Computed values

Zr2VS4Te2 in Cm, +4.5% shear strain between [010] and [001] / PBEsol+DMFT / electronic specific-heat coefficient γ: 39.420 mJ/(mol K²)